First-principles data

CrMnRu2 (No. 38), 99Ru Mössbauer spectroscopy / r2SCAN / mean isomer shift against Ru metal -0.01 mm/s
Mn5Ru6Ga (No. 65), 99Ru Mössbauer spectroscopy / r2SCAN / mean isomer shift against Ru metal -0.18 mm/s
ZrNb2Ru3 (No. 123), 99Ru Mössbauer spectroscopy / r2SCAN / mean isomer shift against Ru metal 0.01 mm/s
W2Ru3Os3 (No. 6), 99Ru Mössbauer spectroscopy / r2SCAN / mean isomer shift against Ru metal -0.01 mm/s
Zr5Ru3 (No. 123), 99Ru Mössbauer spectroscopy / r2SCAN / mean isomer shift against Ru metal -0.06 mm/s
Hf2Ru5GeB2 (No. 127), 99Ru Mössbauer spectroscopy / r2SCAN / mean isomer shift against Ru metal -0.28 mm/s